Calculated properties

r2SCAN gives ZrGeSb (space group P4/nmm) a single-crystal elastic constant C11 of 191 GPa, a single-crystal elastic constant C12 of 62.3 GPa, a single-crystal elastic constant C13 of 56.8 GPa, a single-crystal elastic constant C33 of 215 GPa, a single-crystal elastic constant C44 of 77.3 GPa and a single-crystal elastic constant C66 of 104 GPa.
rVV10 predicts that Li2Al2SeTe3 (space group P3m1) has a softest optical mode frequency at q = 0 (negative if unstable) of -44.61 cm-1.
r2SCAN gives ordered AlP0.8As0.2 (space group I-4m2) a softest optical mode frequency at q = 0 (negative if unstable) of 92.54 cm-1, an orientation-averaged phonon thermal conductivity at 300 K of 53.88 W/(m K), a κ_lat ⊥ c at 300 K of 64.63 W/(m K) and an average lattice thermal conductivity of the isotopically pure crystal at 300 K of 53.88 W/(m K).
r²SCAN with HSE06 band edges predicts that a Cu-site vacancy (VCu) in Ag2CuAsO4 (space group P1) (in the growth regime where the defect forms most readily) (remark: further charges may be stable) has a defect formation enthalpy with the Fermi energy at midgap of 0.51 eV.